First-principles data

ScZr$_{2}$Ni$_{3}$Al$_{3}$ [Amm2, #38] / DFT (r2SCAN) / interband part of Im ε(ω) at a photon energy of 0.5 eV: 18 / interband part of Im ε(ω) at a photon energy of 0.75 eV: 31 / interband part of Im ε(ω) at a photon energy of 1 eV: 29 / interband part of Im ε(ω) at a photon energy of 1.25 eV: 28 / interband part of Im ε(ω) at a photon energy of 1.5 eV: 30 / interband part of Im ε(ω) at a photon energy of 2 eV: 29
Sr$_{2}$ScSnO$_{6}$ [Fm$\bar{3}$m, #225] / DFT (r2SCAN) / interband part of Im ε(ω) at a photon energy of 3 eV: 0.01 / interband part of Im ε(ω) at a photon energy of 5 eV: 0.00
Ba$_{2}$Cd [I4/mmm, #139] / r2SCAN+rVV10 / interband part of Im ε(ω) at a photon energy of 0.5 eV: 30 / interband part of Im ε(ω) at a photon energy of 0.75 eV: 30 / interband part of Im ε(ω) at a photon energy of 1 eV: 21 / interband part of Im ε(ω) at a photon energy of 1.25 eV: 18 / interband part of Im ε(ω) at a photon energy of 1.5 eV: 19 / interband part of Im ε(ω) at a photon energy of 2 eV: 7.2
Cu5Au2Ge [I4/mmm] / DFT (r2SCAN) / interband part of Im ε(ω) at a photon energy of 0.5 eV: 69 / interband part of Im ε(ω) at a photon energy of 0.75 eV: 40 / interband part of Im ε(ω) at a photon energy of 1 eV: 22 / interband part of Im ε(ω) at a photon energy of 1.25 eV: 15 / interband part of Im ε(ω) at a photon energy of 1.5 eV: 19 / interband part of Im ε(ω) at a photon energy of 2 eV: 11
Rh$_{5}$B$_{2}$ [C2/c, #15] / DFT (r2SCAN) / interband part of Im ε(ω) at a photon energy of 3 eV: 14 / interband part of Im ε(ω) at a photon energy of 5 eV: 8.1
BaSrPt$_{2}$Sn$_{4}$ [Amm2, #38] / DFT (r2SCAN) / interband part of Im ε(ω) at a photon energy of 3 eV: 13 / interband part of Im ε(ω) at a photon energy of 5 eV: 6.5
Sc5Ir6Zn [Immm] / DFT (r2SCAN) / interband part of Im ε(ω) at a photon energy of 0.5 eV: 68 / interband part of Im ε(ω) at a photon energy of 0.75 eV: 45 / interband part of Im ε(ω) at a photon energy of 1 eV: 47 / interband part of Im ε(ω) at a photon energy of 1.25 eV: 38 / interband part of Im ε(ω) at a photon energy of 1.5 eV: 26 / interband part of Im ε(ω) at a photon energy of 2 eV: 14
HfNb$_{2}$Mo$_{8}$ [C2/m, #12] / DFT (r2SCAN) / interband part of Im ε(ω) at a photon energy of 3 eV: 22 / interband part of Im ε(ω) at a photon energy of 5 eV: 18
Ca$_{2}$Cu$_{7}$Al$_{12}$ [P$\bar{3}$, #147] / DFT (r2SCAN) / interband part of Im ε(ω) at a photon energy of 0.5 eV: 112 / interband part of Im ε(ω) at a photon energy of 0.75 eV: 70 / interband part of Im ε(ω) at a photon energy of 1 eV: 52 / interband part of Im ε(ω) at a photon energy of 1.25 eV: 39 / interband part of Im ε(ω) at a photon energy of 1.5 eV: 29 / interband part of Im ε(ω) at a photon energy of 2 eV: 28
ScFePd6 [P4/mmm] / DFT (r2SCAN) / interband part of Im ε(ω) at a photon energy of 3 eV: 18 / interband part of Im ε(ω) at a photon energy of 5 eV: 6.6
ScNiZn11 [C2/m] / DFT (r2SCAN) / interband part of Im ε(ω) at a photon energy of 0.5 eV: 106 / interband part of Im ε(ω) at a photon energy of 0.75 eV: 55 / interband part of Im ε(ω) at a photon energy of 1 eV: 38 / interband part of Im ε(ω) at a photon energy of 1.25 eV: 29 / interband part of Im ε(ω) at a photon energy of 1.5 eV: 22 / interband part of Im ε(ω) at a photon energy of 2 eV: 21
Y$_{3}$Pd$_{4}$P$_{4}$ [Immm, #71] / DFT (r2SCAN) / interband part of Im ε(ω) at a photon energy of 3 eV: 13 / interband part of Im ε(ω) at a photon energy of 5 eV: 7.9
Sc$_{3}$MgNi$_{8}$ [R3m, #160] / DFT (r2SCAN) / interband part of Im ε(ω) at a photon energy of 3 eV: 12 / interband part of Im ε(ω) at a photon energy of 5 eV: 8.2
La$_{4}$RuAu$_{3}$ [Pm, #6] / DFT (r2SCAN) / interband part of Im ε(ω) at a photon energy of 0.5 eV: 74 / interband part of Im ε(ω) at a photon energy of 0.75 eV: 52 / interband part of Im ε(ω) at a photon energy of 1 eV: 35 / interband part of Im ε(ω) at a photon energy of 1.25 eV: 28 / interband part of Im ε(ω) at a photon energy of 1.5 eV: 23 / interband part of Im ε(ω) at a photon energy of 2 eV: 16
La$_{5}$As$_{4}$Te [C2/m, #12] / r2SCAN+rVV10 / interband part of Im ε(ω) at a photon energy of 3 eV: 8.3 / interband part of Im ε(ω) at a photon energy of 5 eV: 8.2
ZnGaAl$_{2}$ [P4/mmm, #123] / DFT (r2SCAN) / interband part of Im ε(ω) at a photon energy of 3 eV: 7.0 / interband part of Im ε(ω) at a photon energy of 5 eV: 1.1